Task: estimate the HSE06 result for Cs4BaSr3Bi4 (space group I-42m, no. 121) (biaxially strained by +0.8% in the (001) plane).
Answer: strain normal to the (001) plane -0.712 %

Task: estimate the HSE06 result for GaHfSbO6 (space group P4_2nm, no. 102).
Answer: calculated least direct gap 4.33 eV, calculated band gap with spin-orbit coupling 4.33 eV and calculated least direct gap with spin-orbit coupling 4.33 eV

Q: What does r²SCAN give for CrSiAsO (space group P4/nmm)?
A: The net moment is 0.0 μB/atom.

Task: estimate the r²SCAN result for K2CaP4O12 (space group I-4, no. 82).
Answer: field gradient Vzz (K) -2.60 ×10²¹ V/m², field gradient's asymmetry (K) 0.02, quadrupole coupling size (K) 3.79 MHz, highest NQR line (K) 1.90 MHz, field gradient Vzz (Ca) 1.17 ×10²¹ V/m² and field gradient's asymmetry (Ca) 0.00

Q: What does r2SCAN + SOC give for hole-type charge carriers in ZrCoP (space group Pnma, no. 62) (remark: The undoped crystal's own electrons and holes change the coefficient by 10 μV/K or more up to 10²¹ per cm³ at 300 K, up to 10²¹ at 600 K and up to 10²¹ at 900 K, and the second set's often at heavier doping and lower temperature too. Those values, of which some even have their sign reversed, hang on the overlap, and on giving electrons and holes the same relaxation time. r2SCAN can close a real gap. HSE06 gives these bands no gap)?
A: The Seebeck coefficient at 300 K (doping 1e+18 per cm³) is -18 μV/K, the Seebeck coefficient at 300 K (doping 1e+19 per cm³) is -18 μV/K, the Seebeck coefficient at 300 K (doping 1e+20 per cm³) is -9 μV/K and the Seebeck coefficient at 300 K (doping 1e+21 per cm³) is 52 μV/K.

Task: estimate the r²SCAN result for ErBiW2O9 (space group Pnma, no. 62).
Answer: mean electron mass 1.60 m_e

Task: estimate the WC result for Ta3Mo5 (space group P4/mmm).
Answer: density of states within about 0.2 eV of the Fermi level 0.493 states/eV per atom

Q: What does r²SCAN give for ScTiSi2 (space group Amm2, no. 38)?
A: The bulk modulus is 126 GPa.

Task: estimate the r2SCAN+rVV10 result for ordered Sr0.5Ca0.5S (space group P4/mmm, no. 123).
Answer: elastic constant (C11) 108 GPa, elastic constant (C12) 46.4 GPa, elastic constant (C13) 20.4 GPa, elastic constant (C33) 134 GPa, elastic constant (C44) 30.9 GPa and elastic constant (C66) 56.5 GPa

Task: estimate the r2SCAN+rVV10 result for RbCuVTe3 (space group P2_1/m, no. 11).
Answer: distance to the next valence band of its spin 0.00 eV

Task: estimate the r2SCAN+rVV10 result for Mn substituting for Sn in 4H-SnS2 (space group P63mc) (1 in 18).
Answer: substitution energy -0.5 eV

Q: What does HSE06 give for C5H4CaN2O5 (space group P21/c)?
A: The calculated band gap is 3.7 eV.

Task: estimate the r2SCAN+rVV10 with HSE06 band edges result for a H-phase Ti2AlN(0001)/monoclinic GaTe(20-1) stack (remark: this method failed a lab check: a barrier's change between two metals on one substrate).
Answer: electron barrier 1.14 eV and hole barrier 0.515 eV

Task: estimate the r²SCAN result for dilute-limit Zr incorporation in chromium monogermanide (CrGe) (space group P2_13, no. 198) (remark: it replaces Cr; with a chemical potential of -0.02 eV for the replaced atom).
Answer: heat of solution from its element -0.83 eV

Task: estimate the r2SCAN+rVV10 result for MgMo6Te6 (space group C2/m, no. 12).
Answer: states at the Fermi level 0.16 per eV per atom

Q: What does r2SCAN shifted to the HSE06 gap + SOC give for MgAtBr (space group C2/m, no. 12)?
A: The refractive index at long wavelengths is 2.08, the electronic permittivity is 4.34, the refractive index at 589 nm is 2.17, the birefringence at long wavelengths is 0.058, the birefringence at 589 nm is 0.080 and the Abbe number is 15.

Task: estimate the r²SCAN result for Mg8PdZn2 (space group C2/m, no. 12).
Answer: elastic constant (C11) 86.7 GPa, elastic constant (C12) 20.1 GPa, elastic constant (C13) 28.7 GPa, elastic constant (C22) 102 GPa, elastic constant (C23) 36.1 GPa and elastic constant (C33) 99.4 GPa

Q: What does PBEsol give for MnCd3Se4 (space group P-42m, no. 111)?
A: The elastic constant C44 is 21.22 GPa, the highest zone-centre vibration of the computed cell is 229.0 cm⁻¹, the largest spin moment on one atom is 4.196 μB, the Poisson's ratio (Hill average) is 0.371, the longitudinal speed of sound in a polycrystal is 3.651 km/s and the transverse speed of sound in a polycrystal is 1.651 km/s.

Q: What does r²SCAN give for Ca2H3Br (space group P-3m1, no. 164)?
A: The volume is 15 Å³/atom.

Task: estimate the PET-OMat-S (machine-learned potential) result for ZrTa2W (space group P4/mmm).
Answer: lowest optical phonon at the zone centre (negative if imaginary) 84.82 cm⁻¹

Q: What does PBE0@PBE give for ordered In0.75Ga0.25Se (space group P3m1, no. 156) (under uniaxial strain of -2.4% in the [11-20] direction, other dimensions fixed)?
A: The calculated smallest direct gap is 1.893 eV.

Task: estimate the r²SCAN result for amorphous Si0.55Y0.45O1.313N0.308 (remark: a learned potential made the glass).
Answer: formation energy -2.941 eV/atom

Q: What does r2SCAN+rVV10 shifted to the HSE06 gap give for Na2AgU2Se6 (space group C2/m, no. 12)?
A: The calculated onset above band gap is 0.00 eV, the direct absorption at 589 nm is 8.1 per μm and the efficiency of an ideal solar cell 0.5 μm thick by direct absorption is 14.6 %.

Q: What does HSE06 + SOC give for SrMg2Sb2 (space group P-3m1, no. 164)?
A: The undoped conductivity over relaxation time (600 K) is 3.8e-05 ×10¹⁸ per Ω m s and the undoped conductivity over relaxation time (900 K) is 0.0042 ×10¹⁸ per Ω m s.

Q: What does PBEsol give for CuIn (space group P63/mmc) (-3% uniaxial strain along [1-100])?
A: The density of states within about 0.2 eV of the Fermi level is 0.427 states/eV per atom, the mean Fermi velocity is 10.26 10⁵ m/s, the energy relative to the unstrained cell is 2.428 meV/atom and the uniaxial stress, positive in tension is -1.221 GPa.

Task: estimate the LDA result for Al2CS (space group I-42d, no. 122) (remark: doubtful).
Answer: hole mass (harmonic mean over directions) 0.497 m_e

Task: estimate the r2SCAN + SOC result for hole-type charge carriers in CaCd2As2 (space group P-3m1, no. 164) (remark: The undoped crystal's own electrons and holes change the coefficient by 10 μV/K or more up to 10¹⁸ per cm³ at 900 K, and the second set's often at heavier doping and lower temperature too. Those values hang on the gap, and on giving electrons and holes the same relaxation time. r2SCAN usually makes a gap too narrow. HSE06 gives these bands a gap of 0.87 eV).
Answer: highest power factor over relaxation time (300 K) 5.8 ×10¹⁰ W/(m K² s), highest power factor over relaxation time (600 K) 21 ×10¹⁰ W/(m K² s) and highest power factor over relaxation time (900 K) 41 ×10¹⁰ W/(m K² s)

Q: What does r²SCAN give for Y3CoAl3 (space group C2/m, no. 12)?
A: The elastic constant (C44) is 68.3 GPa, the elastic constant (C55) is 51.8 GPa, the elastic constant (C66) is 28.3 GPa, the elastic constant (C15) is -4.7 GPa, the elastic constant (C25) is 8.3 GPa and the elastic constant (C35) is -4.1 GPa.

Q: What does r2SCAN with HSE06 band edges give for V_O in LiInMo3O8 (space group P3m1, no. 156) (Wyckoff 3d, x = 0.16, y = 0.84, z = 0.78, most favourable chemical potentials for this defect)?
A: The formation energy with Fermi level in mid gap is 2.06 eV.

Q: What does r²SCAN give for SrCaVO3 (space group P2/c) (2 + 2 superlattice) (remark: not the ground state)?
A: The largest spin moment on one atom is 2.368 μB.

Task: estimate the r2SCAN+rVV10 result for the Os(10-10)/single-layer GaS junction (remark: the sheet didn't stay whole).
Answer: unrelaxed work of separation 1.687 J/m², spacing 2.124 Å, work function of the contact 5.132 eV and change of vacuum level on adding the sheet -0.619 eV

Measurements on VO2 (P21/c) find a band gap of 0.7 eV (300 K).
Q: What does r2SCAN+U give for vanadium dioxide (VO2) (space group C2/m, no. 12)?
A: The calculated band gap is 0.5 eV.